DFT results

formula	space group	theory	remark	result
Mg4VO5	R-3m	r2SCAN	-	volume of the unit cell (hexagonal axes, 30 atoms) 281.7 Å³; volume per atom 9.390 Å³
La4CoRh5Sn4	Pm	PBEsol	-	volume of the unit cell 298.0 Å³; number of atoms in the cell 14
HfVNi2Ge4	P4mm	HSE06	doubtful	volume of the unit cell 120.0 Å³; number of formula units Z 1
NbNO5	P4/nmm	MS1	-	volume of the unit cell 153.4 Å³; number of atoms in the cell 14
Mn2Rh3P	P-3m1	TM	-	volume of the unit cell 79.44 Å³; number of atoms in the cell 6
Sc2MgSe4	R3m	SevenNet-l3i5 (machine-learned potential)	-	volume of the unit cell (hexagonal axes) 561.0 Å³; number of atoms in the cell 21
Zr4Ni5Pt3Sn4	P-43m	r2SCAN+rVV10	-	volume of the unit cell 262.4 Å³; number of formula units Z 1
In4BiS3	I4/mmm	PET-OMAD-S (machine-learned potential)	-	volume of the unit cell 382.4 Å³; number of atoms in the cell 16; volume per atom 23.90 Å³